RbMnUS₃ in Cmcm was studied in r2SCAN+rVV10, where its μ0M equals 0.15 T and its spin polarisation at the Fermi level equals -100 %. LaFe₉Si₄ in I4/mcm was studied in r²SCAN, where its local magnetic moment on La equals -0.19 μB and its local magnetic moment on Si equals -0.10 μB.